First-principles data

r²SCAN predicts that Ga3Ni2Sr2 in #12 has a states at the Fermi level per eV per atom of its element (Sr 4d) of 0.37, a states at the Fermi level per eV per atom of its element (Ni 3d) of 0.46, a states at the Fermi level per eV per atom of its element (Ga 4s) of 0.029 and a states at the Fermi level per eV per atom of its element (Ga 4p) of 0.34. r²SCAN predicts that PtPd4La2Ge3 in #115 has a volume of 19.6 Å³/atom. r²SCAN+rVV10 predicts that bismuth diselenide in #12 has a field gradient Vzz (Bi) of -22.3 ×10²¹ V/m², a field gradient's asymmetry (Bi) of 0.01, a quadrupole coupling size (Bi) of 228 MHz and a highest NQR line (Bi) of 38.0 MHz. HSE06+D3 gives ordered BCl1.5I1.5 in #174 (pressure: 1 GPa) a volume of 32.8 Å³/atom. r²SCAN+U gives TaFe3Ba3Si2O14 in #150 (T = 600 K) a frequency below which heat is carried in 100 nm grains (50%) of 48 cm-1 and a frequency below which heat is carried in 100 nm grains (90%) of 310 cm-1. HSE predicts that W2AlCuO8 in #13 has a calculated band gap of 1.69 eV. r²SCAN predicts that MgPtZn3 in Cmcm has a field gradient Vzz (Mg) of -2.09 ×10²¹ V/m², a field gradient's asymmetry (Mg) of 0.46, a quadrupole coupling size (Mg) of 10.1 MHz and a highest NQR line (Mg) of 2.91 MHz. HSE06+D3(BJ) gives gold oxychloride in #2 a calculated smallest direct gap of 1.839 eV.